First-principles data

lutetium stannate (space group Fd3̄m), temperature: 300, mass of: Lu, mass: 40.0 / Boltzmann equation in r2SCAN, with Lu's mass set to 40 / orientation-averaged phonon thermal conductivity at 300 K from the Boltzmann transport equation using r²SCAN and a modified mass for one element: 3.87 W m⁻¹ K⁻¹ / lattice thermal conductivity along the most conductive direction at 300 K (BTE, r2SCAN, atomic mass of one element changed): 3.87 W m⁻¹ K⁻¹ / κ_lat along the lowest-conductivity axis (T = 300 K, BTE, r²SCAN, mass of one atomic species changed): 3.87 W m⁻¹ K⁻¹ / ratio of maximum to minimum directional lattice thermal conductivity at 300 K from the Boltzmann transport equation with r2SCAN and an altered atomic mass for one element: 1.00 / isotopically pure average lattice thermal conductivity at 300 K (r2SCAN, BTE, one element's mass changed): 3.87 W m⁻¹ K⁻¹ / r²SCAN BTE mode-averaged phonon linewidth normalized by frequency at 300 K with mass substitution on one element: 5.94 %
Ga₄GeSb₂Te (space group I4̄2m), temperature: 300, mass of: Te, mass: 79.0 / Boltzmann equation in r2SCAN+rVV10, with Te's mass set to 79 / orientation-averaged phonon thermal conductivity at 300 K from the Boltzmann transport equation using r²SCAN and a modified mass for one element: 13.04 W m⁻¹ K⁻¹ / lattice thermal conductivity along the most conductive direction at 300 K (BTE, r2SCAN, atomic mass of one element changed): 13.52 W m⁻¹ K⁻¹ / κ_lat along the lowest-conductivity axis (T = 300 K, BTE, r²SCAN, mass of one atomic species changed): 12.07 W m⁻¹ K⁻¹ / ratio of maximum to minimum directional lattice thermal conductivity at 300 K from the Boltzmann transport equation with r2SCAN and an altered atomic mass for one element: 1.12 / isotopically pure average lattice thermal conductivity at 300 K (r2SCAN, BTE, one element's mass changed): 13.28 W m⁻¹ K⁻¹ / r²SCAN BTE mode-averaged phonon linewidth normalized by frequency at 300 K with mass substitution on one element: 0.78 %
Sc₂SeS₂ (space group Immm), temperature: 300, grain: 20, mass of: Sc, mass: 167.3 / Boltzmann equation in r2SCAN+rVV10, with Sc's mass set to 167.3 / orientation-averaged phonon thermal conductivity at 300 K from the Boltzmann transport equation using r²SCAN and a modified mass for one element: 6.38 W m⁻¹ K⁻¹ / lattice thermal conductivity along the most conductive direction at 300 K (BTE, r2SCAN, atomic mass of one element changed): 7.52 W m⁻¹ K⁻¹ / κ_lat along the lowest-conductivity axis (T = 300 K, BTE, r²SCAN, mass of one atomic species changed): 4.62 W m⁻¹ K⁻¹ / ratio of maximum to minimum directional lattice thermal conductivity at 300 K from the Boltzmann transport equation with r2SCAN and an altered atomic mass for one element: 1.63 / isotopically pure average lattice thermal conductivity at 300 K (r2SCAN, BTE, one element's mass changed): 6.41 W m⁻¹ K⁻¹ / r²SCAN BTE mode-averaged phonon linewidth normalized by frequency at 300 K with mass substitution on one element: 1.99 %